Calculated properties

Calculations on monoclinic SiSe2 (silicon(IV) selenide) [P21/c] with r²SCAN+rVV10 shifted to the HSE06 gap yield a refractive index in the long-wavelength limit of 2.38, an electronic part of the relative permittivity (ε_el) of 5.68, a real refractive index (589 nm) of 2.51, a long-wavelength birefringence of 0.169, a Δn at 589 nm of 0.204 and an Abbe's number of 15.

Calculations on trigonal Cs2Ga2O7Sb2 [P-3m1] with r²SCAN shifted to the HSE06 gap yield a refractive index in the long-wavelength limit of 1.79, an electronic part of the relative permittivity (ε_el) of 3.19, a real refractive index (589 nm) of 1.83, a long-wavelength birefringence of 0.051, a Δn at 589 nm of 0.062 and an Abbe's number of 27.

With r²SCAN shifted to the HSE06 gap, we obtain for orthorhombic O8SbSn2Tl [Cmmm] a refractive index in the long-wavelength limit of 2.04, an electronic part of the relative permittivity (ε_el) of 4.16, a real refractive index (589 nm) of 2.11, a long-wavelength birefringence of 0.089, a Δn at 589 nm of 0.080 and a direct-transition absorption onset at α = 1 × 10⁴ cm⁻¹ of 2.84 eV.

Calculations on monoclinic C14H18N4O2S2Si [C2] with r²SCAN+rVV10 shifted to the HSE06 gap yield a refractive index in the long-wavelength limit of 1.78, an electronic part of the relative permittivity (ε_el) of 3.17, a real refractive index (589 nm) of 1.84, a long-wavelength birefringence of 0.226, a Δn at 589 nm of 0.259 and an Abbe's number of 17.